Computed values

Ruddlesden–Popper PbCs$_2$Cl$_2$I$_2$ by optB88-vdW => cell volume V 592.5 Å³, number of formula units Z 2
SrAuSb [P63/mmc] by r2SCAN => cell volume V (6 atoms) 169.6 Å³
Ga$_5$In [Immm] by r2SCAN => cell volume V (12 atoms) 242.8 Å³, volume per atom 20.23 Å³
Ca3Sc2O6 [I4/mmm] by r2SCAN => cell volume V 301.2 Å³, number of formula units Z 2
CsTi24O6N21 [P-31m] by r2SCAN => cell volume V 563.7 Å³, number of formula units Z 1, volume per atom 10.84 Å³
Co2GaGe2 [P-3m1] by LDA => cell volume V (Z = 1) 65.04 Å³
AlBP2 [R3m] by PBEsol => cell volume V (hexagonal axes) 190.0 Å³, number of formula units Z 3
AlGaP$_2$ [R3m] by GFN1-xTB (tight binding) => cell volume V (hexagonal axes) 262.9 Å³, number of formula units Z 3